Ir3Pt2Ni [C2/m, No. 12] / r2SCAN+rVV10 / cell volume (Z = 2): 166.7 Å³
InGa3Se4Te2 [Cm] / CAM-B3LYP+SOC / unit cell volume (20 atoms): 600.6 Å³
FeCoB2 [Pmc21] / PBEsol / volume of the unit cell: 60.99 Å³ / number of formula units Z: 2 / volume per atom: 7.623 Å³
NbV3O10 [P1, No. 1] / HSE06 (remark: doubtful: it relaxed to a cell whose proportions differ from the given one's by over 8%) / unit cell volume: 186.3 Å³ / number of atoms in the cell: 14
HgHBr [P1, No. 1] / HSE06+D3(BJ) / unit cell volume: 148.9 Å³ / number of formula units Z: 2
SrSe3 [P-421m] / AM05 / unit cell volume (8 atoms): 205.5 Å³
ordered Sn0.5Ge0.5C2 [P3m1, No. 156] / PET-MAD-S 1.6 (machine-learned potential) / unit cell volume (6 atoms): 68.50 Å³
LiSe [P-1, No. 2] / LDA / unit cell volume (4 atoms): 78.84 Å³ / volume per atom: 19.71 Å³
CaBa2Br6 [R-3m] / r2SCAN+rVV10 / unit cell volume (hexagonal axes, Z = 3): 1023 Å³
BaCaZr2O6 [Imm2, No. 44] / rigid-ion Morse (force field) / conventional cell volume: 280.7 Å³ / number of formula units Z: 2
Hg5Sn3 [P4/mmm] / r2SCAN / unit cell volume: 203.2 Å³ / number of atoms in the cell: 8 / volume per atom: 25.40 Å³
FePt [Pm-3m] / r2SCAN (remark: not the ground state) / volume of the unit cell (2 atoms): 28.36 Å³ / volume per atom: 14.18 Å³
zinc-blende InAs [F-43m] / r2SCAN+rVV10 / cell volume V (8 atoms): 225.0 Å³
RbMgCuTe2 [I-4m2] / r2SCAN / cell volume (Z = 2): 301.2 Å³
SrMgZnP2 [P3m1, No. 156] / r2SCAN+rVV10 / cell volume V (5 atoms): 107.8 Å³
KS9 [C2/c] / r2SCAN+rVV10 / volume of the conventional unit cell: 2187 Å³ / number of atoms in the cell: 80
Hf3Zr2S6Te4 [Cm, No. 8] / rVV10 / unit-cell volume: 800.3 Å³ / number of formula units Z: 2 / volume per atom: 26.68 Å³
Ga4PBi3 [R3m, No. 160] / PBEsol / unit cell volume (hexagonal axes, Z = 3): 687.3 Å³
TiSCl [Pmmn, No. 59] / rev-vdW-DF2 / cell volume V: 116.7 Å³ / number of atoms in the cell: 6
Se5S3 [P1] / LDA / cell volume V: 195.0 Å³ / number of atoms in the cell: 8
La3ScO4Cl4 [I4mm, No. 107] / PBE / unit cell volume (24 atoms): 458.8 Å³
Li2MgSnSe4 [P2/m, No. 10] / r2SCAN+rVV10 / unit cell volume (8 atoms): 165.3 Å³
Sr2LaTaO6 [Pmm2, No. 25] / SevenNet-0 (machine-learned potential) / conventional cell volume: 178.8 Å³ / number of atoms in the cell: 10
ordered AgAlTe1.5Se0.5 [C2, No. 5] / r2SCAN+rVV10 / volume of the unit cell (16 atoms): 458.6 Å³